Computed values

We ran DFT-PBE on MgMoO4 (F-43m) and found that its unit cell volume (24 atoms) is 637.0 Å³.
We ran SevenNet-l3i5 (machine-learned potential) on tetragonal In2NBi (No. 129) and found that its volume of the unit cell is 181.8 Å³ and its number of atoms in the cell is 8.
When CuAg2In (I4/mmm) is calculated with DFT-PBEsol, the conventional cell volume (8 atoms) is 131.3 Å³.
When rhombohedral ordered Si0.5Ge0.5 (No. 160) is calculated with DFT-PBEsol, the unit cell volume (hexagonal axes, 30 atoms) is 638.6 Å³.
When rhombohedral cesium lead fluoride (CsPbF3) (No. 167) is calculated with r2SCAN+rVV10, the unit cell volume (hexagonal axes, 30 atoms) is 654.0 Å³.
When trigonal In3SbTe2 (No. 164) is calculated with PET-OMat-S (machine-learned potential), the unit-cell volume (6 atoms) is 182.6 Å³.
When hexagonal zirconium iridium bismuth antimonide (Zr6IrBiSb) (No. 174) is calculated with TM, the cell volume V (9 atoms) is 196.4 Å³.
We ran DFT-r2SCAN on HfNb5N6 (R32) and found that its conventional cell volume (hexagonal axes) is 388.3 Å³ and its number of formula units Z is 3.